## Fm-3m LiCl(100) on Fm-3m Rb2TeCl6(100)
r2SCAN+rVV10 with HSE06 band edges results
VBM of LiCl relative to Rb₂TeCl₆: -1.74 eV
CBM of LiCl relative to Rb₂TeCl₆: 3.08 eV

## R3m InSe(0001) on R-3m KHoS2(0001)
r2SCAN+rVV10 with HSE06 band edges results
remark: 4f levels left out
VBM of InSe relative to KHoS₂: -1.34 eV
CBM of InSe relative to KHoS₂: -3.40 eV

## Fm-3m NaCl(100) on Cmcm InBr(010)
r2SCAN+rVV10 with HSE06 band edges results
VBM of NaCl relative to InBr: -3.23 eV
CBM of NaCl relative to InBr: 2.15 eV

## R3m BaTiO₃(112̄0) on an I4₁/amd Mg₂NF(001) substrate
r2SCAN+rVV10 with HSE06 band edges results
VBM of BaTiO₃ relative to Mg₂NF: -2.19 eV
CBM of BaTiO₃ relative to Mg₂NF: -2.20 eV

## F4̄3m AlP(110) on a Cmce BaSiN₂(010) substrate
r2SCAN+rVV10 with HSE06 band edges results
VBM of AlP relative to BaSiN₂: -1.35 eV
CBM of AlP relative to BaSiN₂: -3.22 eV

## Fm-3m CaS(100) on F-43m BeS(110)
r2SCAN+rVV10 with HSE06 band edges results
VBM of CaS relative to BeS: 0.980 eV
CBM of CaS relative to BeS: 0.297 eV

## Pmc2₁ AlGaN₂(010) [wurtzite (10-10)] on a R3̄m CuGaO₂(112̄0) substrate
r2SCAN+rVV10 with HSE06 band edges results
VBM of AlGaN₂ relative to CuGaO₂: -0.46 eV
CBM of AlGaN₂ relative to CuGaO₂: 1.49 eV

## Fd3̄m La₂Hf₂O₇(110) on a R3m Sb₂TeSe₂(0001) substrate
r2SCAN+rVV10 with HSE06 band edges results
VBM of La₂Hf₂O₇ relative to Sb₂TeSe₂: -1.65 eV
CBM of La₂Hf₂O₇ relative to Sb₂TeSe₂: 3.76 eV